VS2 contact to 1L Bi2Se3 | r2SCAN+rVV10 | unrelaxed interfacial cleavage energy 0.273 J/m2 | sheet-to-surface distance 3.243 Å | work function Φ of the contact 5.662 eV
Sb(01-12) contact to 1L BiOBr | r2SCAN+rVV10 | unrelaxed interfacial cleavage energy 0.268 J/m2 | sheet-to-surface distance 3.59 Å | work function Φ of the contact 4.30 eV | sheet-induced vacuum level shift 0.221 eV